rock-salt strontium sulphide (under biaxial strain of +3% in the (111) plane) was studied in PET-MAD-S 1.6+D3(BJ) (machine-learned potential), where its elastic strain energy equals 14.29 meV per atom and its ⟨σ∥⟩ (tension positive) equals 2.698 GPa.

zinc silicon nitride (ZnSiN₂) (space group R3̄m) (under biaxial strain of -2% in the (112̄0) plane) was studied in PET-OMat-S (machine-learned potential), where its elastic strain energy equals 11.40 meV per atom and its ⟨σ∥⟩ (tension positive) equals -11.24 GPa.